DFT results

crystal & space group & functional & density [g/cm³] & cohesive energy [eV/atom] & states at Fermi level [per eV per atom] \\
\hline
TiTaGe & P4/nmm & DFT (r2SCAN) & 9.79 & 5.99 & 0.572 \\